Simulation summary

We ran harmonic phonons in HSE06 (as a correction to r2SCAN's, with PBEsol+U's Born charges) on Sr<sub>3</sub>Fe<sub>3</sub>NbSi<sub>2</sub>O<sub>14</sub> (P321) and found that its first moment of the normalized HSE06 phonon DOS is 386 cm-1, its ZPE (HSE06) is 71.9 meV per atom, its lowest phonon frequency at cell-doubling wavevectors (HSE06, negative if imaginary) is 52 cm-1, its highest phonon wavenumber from the HSE06 hybrid functional is 1029 cm-1, its HSE06 rms displacement of Sr along one axis at 0 K is 0.043 angstrom and its HSE06-calculated mean force constant of the strontium sublattice is 98 N/m.